Computed values

compound & space group & system & functional & remark & result \\
\hline
Ca7Sn3N2 & Cmmm & - & DFT-r2SCAN & - & energy of formation -0.95 eV/atom \\
Ru$_2$Zr$_3$Si$_4$ & C2/m & Ru-99 Moessbauer spectrometry & DFT-r2SCAN & - & isomer shift against Ru metal (Ru) -0.23 mm/s; quadrupole coupling (Ru) 0.40 mm/s; field gradient Vzz (Ru) 5.10 ×10²¹ V/m²; field gradient's asymmetry (Ru) 0.58 \\
Zn$_5$La & P6/mmm & - & DFT-r2SCAN & - & shear modulus 40.1 GPa; Young's modulus 103 GPa; Poisson ratio 0.29; density 7.22 g/cm³; hydrostatic bulk modulus 81.0 GPa; universal anisotropy index 0.90 \\
La2CoFeO6 & R-3 & - & r²SCAN+U & - & magnetisation 0.50 T \\
Zr2VN3 & Immm & - & MACE-MPA-0 (machine-learned potential) & - & energy of formation -1.45 eV/atom \\
Co$_2$NiSiGe & P$\bar{6}$m2 & at 12 GPa & DFT-r2SCAN & - & volume 11.4 Å³/atom \\
AlOs$_3$Si$_2$ & P4/mmm & - & DFT-r2SCAN & - & mean Bader charge (Os) -1.53 e; mean Bader charge (Al) 2.26 e; mean Bader charge (Si) 1.17 e \\
Li$_2$HfO$_3$ (lithium metahafnate) & C2/c & - & r²SCAN + SOC & - & valence spin splitting 0.00 meV; valence spin splitting coefficient α 0.00 eV Å; conduction spin splitting 0.00 meV; conduction spin splitting coefficient α 0.00 eV Å \\
WIn$_2$NaF$_8$ & C2/m & - & r²SCAN+U & - & volume 15.8 Å³/atom \\
Ca$_2$GeN$_2$ & Cmce & - & DFT-r2SCAN & - & states at the Fermi level 0.037 per eV per atom \\
α-quartz silicon(IV) oxide & - & Hf–vacancy complex (Hf$_{Si}$–V$_{Si}$) & DFT-HSE06 & Hf_Si–v_Si(-4) can rearrange into a lower defect; Hf_Si–v_Si(-4) has rearranged away from the named sites; Hf_Si–v_Si(-4) may not be converged; Hf_Si–v_Si can rearrange into a lower defect; v_Si(-4) may not be converged & binding energy (positive if they attract) (Hf_Si(0) + v_Si(-4) → Hf_Si–v_Si(-4)) 1.60 eV \\
In$_3$Au$_2$RhY$_3$ & P$\bar{6}$2m & - & DFT-r2SCAN & - & permittivity at 633 nm (ε1) 4.5; permittivity at 633 nm (ε2) 22 \\